Calculated properties

compound; symmetry; functional; result
Rh3Cu; No. 139; r2SCAN; "E_above_hull 30 meV/atom; cohesive energy (E_coh) 5.02 eV/atom; Fermi-level density of states 1.13 per eV per atom; unenhanced Sommerfeld coefficient γ 10.68 mJ/(mol K²); mass density 11.67 g/cm3"
Ti3C2As; No. 194; r2SCAN; "E_above_hull 0.0 meV/atom; cohesive energy (E_coh) 6.37 eV/atom; Fermi-level density of states 0.57 per eV per atom; unenhanced Sommerfeld coefficient γ 8.10 mJ/(mol K²); mass density 5.51 g/cm3"
Tl2PbPuSe4; P2/m; r2SCAN+rVV10; "E_above_hull 14 meV/atom; cohesive energy (E_coh) 3.74 eV/atom; Fermi-level density of states 0.16 per eV per atom; unenhanced Sommerfeld coefficient γ 3.04 mJ/(mol K²); mass density 8.21 g/cm3"
RhCu5Zn2; No. 55; r2SCAN; "E_above_hull 44 meV/atom; cohesive energy (E_coh) 3.62 eV/atom; Fermi-level density of states 0.30 per eV per atom; unenhanced Sommerfeld coefficient γ 5.60 mJ/(mol K²); mass density 9.37 g/cm3"
ScMnRh6; P4/mmm; r2SCAN; "E_above_hull 24 meV/atom; cohesive energy (E_coh) 5.41 eV/atom; Fermi-level density of states 0.81 per eV per atom; unenhanced Sommerfeld coefficient γ 15.28 mJ/(mol K²); mass density 10.43 g/cm3"
CaIn2Ga; No. 123; r2SCAN; "E_above_hull 111 meV/atom; cohesive energy (E_coh) 2.79 eV/atom; Fermi-level density of states 0.39 per eV per atom; unenhanced Sommerfeld coefficient γ 3.72 mJ/(mol K²); mass density 5.93 g/cm3"
Ta2Fe7; No. 69; r2SCAN; "E_above_hull 23 meV/atom; cohesive energy (E_coh) 5.43 eV/atom; Fermi-level density of states 0.49 per eV per atom; unenhanced Sommerfeld coefficient γ 10.53 mJ/(mol K²); mass density 10.77 g/cm3; formation enthalpy with spin-orbit coupling -0.037 eV/atom"
Co7B3; No. 186; r2SCAN; "E_above_hull 38 meV/atom; cohesive energy (E_coh) 5.30 eV/atom; Fermi-level density of states 0.50 per eV per atom; unenhanced Sommerfeld coefficient γ 11.8 mJ/(mol K²); mass density 8.22 g/cm3"
Au5Sn7; No. 12; r2SCAN; "E_above_hull 66 meV/atom; cohesive energy (E_coh) 3.38 eV/atom; Fermi-level density of states 0.38 per eV per atom; unenhanced Sommerfeld coefficient γ 10.7 mJ/(mol K²); mass density 10.35 g/cm3; formation enthalpy with spin-orbit coupling -0.058 eV/atom"
Y2Fe12Co5; No. 166; r2SCAN; "E_above_hull 86 meV/atom; cohesive energy (E_coh) 4.67 eV/atom; Fermi-level density of states 0.67 per eV per atom; unenhanced Sommerfeld coefficient γ 29.8 mJ/(mol K²); mass density 7.40 g/cm3"
EuNi5In; No. 166; r2SCAN; "E_above_hull 8 meV/atom; cohesive energy (E_coh) 4.16 eV/atom; Fermi-level density of states 1.04 per eV per atom; unenhanced Sommerfeld coefficient γ 17.22 mJ/(mol K²); mass density 9.18 g/cm3"
Cu6RhF12; No. 148; r2SCAN; "E_above_hull 117 meV/atom; cohesive energy (E_coh) 3.69 eV/atom; Fermi-level density of states 0.44 per eV per atom; unenhanced Sommerfeld coefficient γ 19.9 mJ/(mol K²); mass density 5.30 g/cm3"
SrAu4In5; No. 12; r2SCAN; "E_above_hull 88 meV/atom; cohesive energy (E_coh) 3.15 eV/atom; Fermi-level density of states 0.29 per eV per atom; unenhanced Sommerfeld coefficient γ 6.8 mJ/(mol K²); mass density 9.59 g/cm3; formation enthalpy with spin-orbit coupling -0.407 eV/atom"
Ta6C3N; No. 146; r2SCAN; "E_above_hull 74 meV/atom; cohesive energy (E_coh) 8.30 eV/atom; Fermi-level density of states 0.45 per eV per atom; unenhanced Sommerfeld coefficient γ 10.7 mJ/(mol K²); mass density 14.91 g/cm3; formation enthalpy with spin-orbit coupling -0.764 eV/atom"
MgZn3Al3; P63/m; r2SCAN; "E_above_hull 108 meV/atom; cohesive energy (E_coh) 2.38 eV/atom; Fermi-level density of states 0.37 per eV per atom; unenhanced Sommerfeld coefficient γ 6.16 mJ/(mol K²); mass density 4.43 g/cm3"
Fe4ZnGe; No. 12; r2SCAN; "E_above_hull 43 meV/atom; cohesive energy (E_coh) 4.02 eV/atom; Fermi-level density of states 0.29 per eV per atom; unenhanced Sommerfeld coefficient γ 4.08 mJ/(mol K²); mass density 8.14 g/cm3"